Computed values

Al3NiPt (space group P3m1) by PET-OMat-S (machine-learned potential) → cell volume 75.48 Å³, number of atoms in the cell 5
Cd5HgS3Se3 (space group Pm) by PET-OMAD-S+D3(BJ) (machine-learned potential) → unit cell volume (12 atoms) 307.9 Å³
SnPoF6 (space group Fm-3m) by r2SCAN meta-GGA → unit cell volume 738.6 Å³, number of formula units Z 4, volume per atom 23.08 Å³
ZnNiSb2 (space group P-3m1) by PET-OMat-S (machine-learned potential) → cell volume 80.91 Å³, number of atoms in the cell 4
MgIn4Sn5 (space group P4/mmm) by r2SCAN meta-GGA → unit-cell volume (Z = 1) 262.5 Å³
RbO (space group Immm) by vdW-DF2 → volume of the unit cell 189.9 Å³, number of atoms in the cell 8
In3Al2N4Sb (space group R3m) by HSE03 → cell volume (hexagonal axes) 491.8 Å³, number of atoms in the cell 30, volume per atom 16.39 Å³
TlGaSTe (space group P3m1) by DFT-LDA → volume of the unit cell (Z = 2) 221.1 Å³
CsYbI3 (space group Pnma) by r2SCAN+rVV10 → cell volume V 848.2 Å³, number of atoms in the cell 20
BaAuSb (space group P6_3/mmc) by r2SCAN meta-GGA → cell volume (6 atoms) 187.9 Å³
(PBrCl2)(PCl3)2(PBr5) (space group P1) by r2SCAN+D4 → unit cell volume 571.0 Å³, number of formula units Z 1
ZrNbGa4 (space group F-43m) by HSE06 hybrid DFT → unit cell volume (24 atoms) 388.8 Å³
HgZnSTe (space group Cm) by N12 → unit cell volume 427.1 Å³, number of formula units Z 4, volume per atom 26.70 Å³
CeAlSi (space group I4_1md) by r2SCAN meta-GGA → unit cell volume (Z = 4) 263.8 Å³
Sr2MnInO5 (space group Ima2) by r2SCAN+U → conventional cell volume (36 atoms) 498.2 Å³, volume per atom 13.84 Å³
Sc3Ga2N5 (space group Immm) by r2SCAN meta-GGA → cell volume V 212.1 Å³, number of formula units Z 2, volume per atom 10.60 Å³